Simulation summary

[r²SCAN] Ba2Pt6SiP (R-3m) (remark: metallic, and in good metals electrons carry most of the heat): Pugh ratio (K/G) = 3.52, speed of longitudinal sound waves = 3.86 km s⁻¹, vt = 1.75 km s⁻¹, mean sound velocity vm = 1.97 km s⁻¹, Debye temperature TD = 215 K, κph,min = 0.55 W/(m K)
[r²SCAN with HSE06 band edges] Bi2O2(SO4) (C2/c), Cl on O's site, site 8f at 0.25 0.47 0.62, in the growth that favours it most: formation energy in the +1 charge state with the Fermi level at the valence band maximum = -0.51 eV, formation energy in the 0 charge state with the Fermi level at the valence band maximum = 2.81 eV, formation energy in the -1 charge state with the Fermi level at the valence band maximum = 6.37 eV
[r²SCAN] cubic TaCuBa₂O₆ (Fm3̄m, #225): per-axis rms displacement of Ba atoms from equilibrium at 298 K = 0.070 Å, per-axis rms displacement of Cu atoms from equilibrium at 298 K = 0.060 Å, per-axis rms displacement of Ta atoms from equilibrium at 298 K = 0.054 Å, per-axis rms displacement of O atoms from equilibrium at 298 K = 0.078 Å
[r²SCAN] monoclinic Rh₇La₃Sb₄ (C2/m, #12): average QTAIM charge of La = 1.52 e, average QTAIM charge of Rh = -0.65 e, average QTAIM charge of Sb = -0.01 e